Calculated properties

We ran r2SCAN on V6MnGa (Amm2) and found that its hull distance is 86 meV per atom, its E$_{coh}$ per atom is 4.37 eV atom⁻¹, its Fermi-level density of states is 0.92 per eV per atom, its unrenormalised electronic heat capacity coefficient is 17.36 mJ/(mol K²) and its density is 6.79 g/cm^3.
We ran r²SCAN+rVV10 on Sr$_2$ZnBi$_5$ (I4mm, #107) and found that its hull distance is 124 meV per atom, its E$_{coh}$ per atom is 2.72 eV atom⁻¹, its Fermi-level density of states is 0.52 per eV per atom, its unrenormalised electronic heat capacity coefficient is 9.76 mJ/(mol K²), its density is 8.61 g/cm^3 and its spin-orbit-corrected formation energy per atom is -0.427 eV atom⁻¹.
We ran r2SCAN on Cu$_3$Ga$_4$Se$_8$ (P-4, #81) and found that its hull distance is 8 meV per atom, its E$_{coh}$ per atom is 3.45 eV atom⁻¹, its Fermi-level density of states is 0.46 per eV per atom, its unrenormalised electronic heat capacity coefficient is 16.4 mJ/(mol K²) and its density is 5.39 g/cm^3.
We ran r2SCAN on HfRhZn (Cmcm, #63) and found that its hull distance is 0.0 meV per atom, its E$_{coh}$ per atom is 5.17 eV atom⁻¹, its Fermi-level density of states is 0.42 per eV per atom, its unrenormalised electronic heat capacity coefficient is 2.97 mJ/(mol K²), its density is 11.66 g/cm^3 and its spin-orbit-corrected formation energy per atom is -0.744 eV atom⁻¹.
We ran r2SCAN on TiFeCuSn (F-43m, #216) and found that its hull distance is 63 meV per atom, its E$_{coh}$ per atom is 4.25 eV atom⁻¹, its Fermi-level density of states is 0.39 per eV per atom, its unrenormalised electronic heat capacity coefficient is 3.64 mJ/(mol K²), its density is 8.03 g/cm^3 and its spin-orbit-corrected formation energy per atom is -0.120 eV atom⁻¹.
We ran r2SCAN on Hf$_2$Ni$_2$Sn (P4$_2$/mnm, #136) and found that its hull distance is 30 meV per atom, its E$_{coh}$ per atom is 5.64 eV atom⁻¹, its Fermi-level density of states is 0.43 per eV per atom, its unrenormalised electronic heat capacity coefficient is 5.05 mJ/(mol K²), its density is 11.86 g/cm^3 and its spin-orbit-corrected formation energy per atom is -0.581 eV atom⁻¹.
We ran r2SCAN on CaGeSi (R-3m, #166) and found that its hull distance is 21 meV per atom, its E$_{coh}$ per atom is 4.03 eV atom⁻¹, its Fermi-level density of states is 0.17 per eV per atom, its unrenormalised electronic heat capacity coefficient is 1.23 mJ/(mol K²) and its density is 3.37 g/cm^3.
We ran r2SCAN on ScRuIn$_3$ (Pm-3m, #221) and found that its hull distance is 30 meV per atom, its E$_{coh}$ per atom is 3.87 eV atom⁻¹, its Fermi-level density of states is 0.29 per eV per atom, its unrenormalised electronic heat capacity coefficient is 3.40 mJ/(mol K²) and its density is 8.19 g/cm^3.
We ran r2SCAN on Sr2Pd4In3Sb (P-4m2) and found that its hull distance is 83 meV per atom, its E$_{coh}$ per atom is 3.68 eV atom⁻¹, its Fermi-level density of states is 0.37 per eV per atom, its unrenormalised electronic heat capacity coefficient is 8.7 mJ/(mol K²), its density is 7.53 g/cm^3 and its spin-orbit-corrected formation energy per atom is -0.708 eV atom⁻¹.
When ScAl$_3$ (P6$_3$/mmc, #194) is calculated with r2SCAN, the hull distance is 51 meV per atom, the E$_{coh}$ per atom is 4.13 eV atom⁻¹, the Fermi-level density of states is 0.42 per eV per atom, the unrenormalised electronic heat capacity coefficient is 3.92 mJ/(mol K²) and the density is 3.04 g/cm^3. When ScAl3 (Pm-3m) is measured, the density is 3.032 g/cm³ (X-ray density).
We ran r²SCAN+rVV10 on Th$_6$Sb$_3$AsP$_2$ (C2/m, #12) and found that its hull distance is 0.0 meV per atom, its E$_{coh}$ per atom is 6.12 eV atom⁻¹, its Fermi-level density of states is 0.39 per eV per atom, its unrenormalised electronic heat capacity coefficient is 10.9 mJ/(mol K²), its density is 9.13 g/cm^3 and its spin-orbit-corrected formation energy per atom is -1.401 eV atom⁻¹.
When ScNi2Cu3 (P6/mmm) is calculated with r2SCAN, the hull distance is 49 meV per atom, the E$_{coh}$ per atom is 4.37 eV atom⁻¹, the Fermi-level density of states is 0.45 per eV per atom, the unrenormalised electronic heat capacity coefficient is 6.36 mJ/(mol K²) and the density is 7.46 g/cm^3.
When Ti$_6$PtSe$_2$ (P-62m, #189) is calculated with r2SCAN, the hull distance is 82 meV per atom, the E$_{coh}$ per atom is 5.14 eV atom⁻¹, the Fermi-level density of states is 0.47 per eV per atom, the unrenormalised electronic heat capacity coefficient is 9.90 mJ/(mol K²), the density is 7.25 g/cm^3 and the spin-orbit-corrected formation energy per atom is -0.828 eV atom⁻¹.
When Mn$_2$IrBr$_8$ (C2/m, #12) is calculated with r²SCAN+U+rVV10, the hull distance is 21 meV per atom, the Fermi-level density of states is 0.25 per eV per atom, the unrenormalised electronic heat capacity coefficient is 6.5 mJ/(mol K²), the density is 5.19 g/cm^3 and the spin-orbit-corrected formation energy per atom is -0.809 eV atom⁻¹.
We ran r2SCAN on Ir3In7 (Im-3m) and found that its hull distance is 20 meV per atom, its E$_{coh}$ per atom is 4.07 eV atom⁻¹, its Fermi-level density of states is 0.40 per eV per atom, its unrenormalised electronic heat capacity coefficient is 9.4 mJ/(mol K²), its density is 10.87 g/cm^3 and its spin-orbit-corrected formation energy per atom is -0.250 eV atom⁻¹.
When ZrW$_3$Fe$_8$ (P3m1, #156) is calculated with r2SCAN, the hull distance is 149 meV per atom, the E$_{coh}$ per atom is 5.48 eV atom⁻¹, the Fermi-level density of states is 0.88 per eV per atom, the unrenormalised electronic heat capacity coefficient is 24.7 mJ/(mol K²), the density is 11.26 g/cm^3 and the spin-orbit-corrected formation energy per atom is 0.097 eV atom⁻¹.
When VTe$_3$ (Cmcm, #63) is calculated with r²SCAN+rVV10, the hull distance is 162 meV per atom, the E$_{coh}$ per atom is 3.36 eV atom⁻¹, the Fermi-level density of states is 0.38 per eV per atom, the unrenormalised electronic heat capacity coefficient is 3.60 mJ/(mol K²), the density is 7.14 g/cm^3 and the spin-orbit-corrected formation energy per atom is -0.247 eV atom⁻¹.
We ran r2SCAN on MgAg$_5$Ga$_6$ (C2/m, #12) and found that its hull distance is 60 meV per atom, its E$_{coh}$ per atom is 2.75 eV atom⁻¹, its Fermi-level density of states is 0.30 per eV per atom, its unrenormalised electronic heat capacity coefficient is 8.5 mJ/(mol K²) and its density is 7.88 g/cm^3.
When SrCa$_3$Au$_4$ (P4/mmm, #123) is calculated with r2SCAN, the hull distance is 54 meV per atom, the E$_{coh}$ per atom is 3.51 eV atom⁻¹, the Fermi-level density of states is 0.67 per eV per atom, the unrenormalised electronic heat capacity coefficient is 12.72 mJ/(mol K²), the density is 8.43 g/cm^3 and the spin-orbit-corrected formation energy per atom is -0.792 eV atom⁻¹.
When Zn$_2$Sn (Imm2, #44) is calculated with r2SCAN, the hull distance is 94 meV per atom, the E$_{coh}$ per atom is 1.97 eV atom⁻¹, the Fermi-level density of states is 0.27 per eV per atom, the unrenormalised electronic heat capacity coefficient is 1.89 mJ/(mol K²), the density is 7.09 g/cm^3 and the spin-orbit-corrected formation energy per atom is 0.095 eV atom⁻¹.
We ran r2SCAN on Y$_5$UN$_6$ (C2/m, #12) and found that its hull distance is 0.0 meV per atom, its E$_{coh}$ per atom is 6.48 eV atom⁻¹, its Fermi-level density of states is 0.33 per eV per atom, its unrenormalised electronic heat capacity coefficient is 9.4 mJ/(mol K²), its density is 7.30 g/cm^3 and its spin-orbit-corrected formation energy per atom is -1.922 eV atom⁻¹.
When LaCo$_2$Al$_2$B (P4/mmm, #123) is calculated with r2SCAN, the hull distance is 104 meV per atom, the E$_{coh}$ per atom is 4.86 eV atom⁻¹, the Fermi-level density of states is 0.42 per eV per atom, the unrenormalised electronic heat capacity coefficient is 5.94 mJ/(mol K²) and the density is 5.82 g/cm^3.
We ran r2SCAN on La$_2$Sc$_2$Mg$_{15}$ (R-3m, #166) and found that its hull distance is 40 meV per atom, its E$_{coh}$ per atom is 2.24 eV atom⁻¹, its Fermi-level density of states is 0.67 per eV per atom, its unrenormalised electronic heat capacity coefficient is 30.0 mJ/(mol K²) and its density is 2.54 g/cm^3.
We ran r2SCAN on La3Ni4Sn2 (C2/m) and found that its hull distance is 60 meV per atom, its E$_{coh}$ per atom is 4.60 eV atom⁻¹, its Fermi-level density of states is 0.58 per eV per atom, its unrenormalised electronic heat capacity coefficient is 12.33 mJ/(mol K²), its density is 7.63 g/cm^3 and its spin-orbit-corrected formation energy per atom is -0.501 eV atom⁻¹.